r²SCAN gives Al₈InSr₅ (#166) a cell volume V (hexagonal axes, 42 atoms) of 1082 Å³ and a volume per atom of 25.75 Å³. SCAN+rVV10 predicts that PtTl₂IBr₅ (#107) has a cell volume V of 550.3 Å³, a number of formula units Z of 2 and a volume per atom of 30.57 Å³. r²SCAN+rVV10 gives In₂Cu₂Te₃S (#5) a volume of the unit cell of 438.4 Å³ and a number of formula units Z of 2. GGA-PBE predicts that FeRuZr₃ (#176) has a volume of the conventional unit cell of 195.6 Å³ and a number of formula units Z of 2. GGA-PBEsol predicts that Co₄WTi (#216) has a volume of the conventional unit cell of 279.2 Å³ and a number of atoms in the cell of 24. rev-vdW-DF2 predicts that Al2SbCl (P-6m2) has a volume of the unit cell (8 atoms) of 213.4 Å³. HSE gives Ca2VO3 (P-3m1) (remark: not the ground state) a conventional cell volume of 74.01 Å³, a number of formula units Z of 1 and a volume per atom of 12.33 Å³. r²SCAN+rVV10 gives GaNa₄I₂Cl₃ (#8) a unit-cell volume of 536.6 Å³ and a number of formula units Z of 2. BEEF-vdW gives Al₅Tc₂ (#12) a cell volume (14 atoms) of 203.3 Å³ and a volume per atom of 14.52 Å³. r²SCAN gives AlGa₄Sb₅ (#8) a cell volume of 580.0 Å³ and a number of formula units Z of 2. SOGGA predicts that MoSrAsO₂ (#123) has a volume of the conventional unit cell of 80.27 Å³, a number of formula units Z of 1 and a volume per atom of 16.05 Å³. rev-vdW-DF2 gives MgPbSn2Te4 (P2/m) a unit cell volume (Z = 1) of 262.5 Å³.